Task: estimate the r2SCAN meta-GGA result for Tl2Rh2NpS6 [C2/m].
Answer: heat of formation -0.93 eV atom⁻¹

Task: estimate the HSE06 hybrid DFT result for TiMo6Ga [#38] (remark: doubtful: it includes the strain energy of another functional's geometry).
Answer: heat of formation -0.05 eV atom⁻¹

Q: What does HSE06 hybrid DFT give for AlGaSSe2 [#78]?
A: The heat of formation is -0.87 eV atom⁻¹.

Task: estimate the HSE06 hybrid DFT result for ZnLaPt [#129] (remark: doubtful: it includes the strain energy of another functional's geometry).
Answer: heat of formation -0.93 eV atom⁻¹

Q: What does r2SCAN meta-GGA give for Ti4TaAl3 [P4/mmm]?
A: The heat of formation is -0.34 eV atom⁻¹.

Q: What does r2SCAN meta-GGA give for Sr2La2MgTi3O12 [#1]?
A: The heat of formation is -3.49 eV atom⁻¹.

Task: estimate the r2SCAN meta-GGA result for ZrFe5Al7 [#44].
Answer: heat of formation -0.36 eV atom⁻¹

Q: What does r2SCAN meta-GGA give for Zr36N2F [#164] (NM calculation)?
A: The heat of formation is -0.29 eV atom⁻¹.